Computed values

orthorhombic Ca2Cu2Ga in Immm / r²SCAN / Cu 3d orbital occupancy per atom: 9.8 / copper 3d band centre (filled states only, Fermi level at zero): -3.08 eV / Ga 4s orbital occupancy per atom: 1.5 / gallium 4s band centre (filled states only, Fermi level at zero): -6.21 eV / Ga 4p orbital occupancy per atom: 3.4 / gallium 4p band centre (filled states only, Fermi level at zero): -1.96 eV
monoclinic Pt(SO4)2 in P2_1/c / r2SCAN+rVV10 / Pt 5d orbital occupancy per atom: 7.8 / Pt 5d-band center vs. VBM (occupied states): -3.72 eV / S 3p orbital occupancy per atom: 1.3 / S 3p-band center vs. VBM (occupied states): -6.27 eV / O 2p orbital occupancy per atom: 4.7 / O 2p-band center vs. VBM (occupied states): -3.28 eV